Calculated properties

Within PET-OMat-S (machine-learned potential), Nb5TiCN5 (P3m1) is found to have a unit cell volume of 132.3 Å³ and a number of atoms in the cell of 12.
Within r²SCAN, Cu4SnSiS6 (Cm) is found to have a conventional cell volume (24 atoms) of 449.0 Å³ and a volume per atom of 18.71 Å³.
Within r²SCAN, Cs₂TaBr₄I₂ (I4/mmm) is found to have a volume of the unit cell (Z = 2) of 696.6 Å³ and a volume per atom of 38.70 Å³.
La6HgGe2S14 (P3) was studied in r²SCAN, where its unit cell volume equals 551.8 Å³ and its number of formula units Z equals 1.
CsNiO₂ (I4̄2d) was studied in HSE, where its cell volume V equals 282.2 Å³, its number of atoms in the cell equals 16 and its volume per atom equals 17.64 Å³.
spinel Ni₃O₄ was studied in r2SCAN+U, where its conventional cell volume (56 atoms) equals 545.4 Å³ and its volume per atom equals 9.740 Å³.
Within PBE+D3, NbNi₃ (Pmmn) is found to have a cell volume (8 atoms) of 95.84 Å³.
Within r2SCAN+U, Cr₅O₁₂ (P2₁3) is found to have a volume of the conventional unit cell of 1034 Å³ and a number of atoms in the cell of 68.
Within GGA-PBEsol, Ni2CuAl3 (Cmmm) is found to have a conventional cell volume (Z = 2) of 144.7 Å³.
Within vdW-DF3-opt2, EuIrGe₃ (I4mm) is found to have a unit cell volume (10 atoms) of 197.2 Å³.
Within MACE-MPA-0+D3(BJ) (machine-learned potential), Sr₂Sc₂O₅ (P4/mmm) is found to have a unit-cell volume of 130.8 Å³ and a number of atoms in the cell of 9.
Li₆BiAs (P4/mmm) was studied in GGA-PBEsol, where its cell volume equals 131.3 Å³ and its number of atoms in the cell equals 8.